DFT results

CaPdIn5 (P4/mmm); r2SCAN meta-GGA; unit-cell volume 166.4 Å³; number of atoms in the cell 7; volume per atom 23.77 Å³
RuW2B2 (P4/mnc); r2SCAN meta-GGA; unit-cell volume 221.0 Å³; number of atoms in the cell 20